Simulation summary

r2SCAN+U gives ScVO$_3$ [P6$_3$mc] a unit cell volume of 113.2 Å³, a number of formula units Z of 2 and a volume per atom of 11.32 Å³.
GGA-PBEsol gives zinc-blende GaP [F-43m] a cell volume V of 164.9 Å³ and a number of formula units Z of 4.
GGA-PBEsol predicts that L10 NiFe has a conventional cell volume (Z = 1) of 21.57 Å³.
PET-OMat-S (machine-learned potential) predicts that In$_3$Al$_3$P$_4$As$_2$ [P3m1] has a unit-cell volume (12 atoms) of 293.4 Å³.
PET-OMAD-S+D3(BJ) (machine-learned potential) gives MgHg$_2$Zn$_3$S$_6$ [P3m1] a unit cell volume (Z = 1) of 252.4 Å³.
GGA-PBEsol predicts that LaFe$_2$Si$_2$ [I4/mmm] has a unit-cell volume (10 atoms) of 157.3 Å³ and a volume per atom of 15.73 Å³.
GGA-PBE gives PbCdSSe [P3m1] a cell volume V of 101.8 Å³ and a number of atoms in the cell of 4.
GGA-PBEsol predicts that SnMnO$_4$ [P2$_1$/c] has a volume of the conventional unit cell of 127.2 Å³, a number of formula units Z of 2 and a volume per atom of 10.60 Å³.
HSE gives LiCuZnGeS4 [I-4] a unit cell volume of 311.8 Å³ and a number of formula units Z of 2.
r²SCAN predicts that Ca$_5$Rh$_2$Ag [I4/mcm] has a unit-cell volume of 846.4 Å³ and a number of formula units Z of 4.
PET-OMAD-S+D3(BJ) (machine-learned potential) gives InGaSSe [P3m1] a unit cell volume of 190.3 Å³ and a number of formula units Z of 2.
SevenNet-0 (machine-learned potential) predicts that VH4O2BrCl [Cm] (remark: not the ground state; doubtful: it relaxed to a cell whose proportions differ from the given one's by over 8%) has a cell volume V (18 atoms) of 259.1 Å³.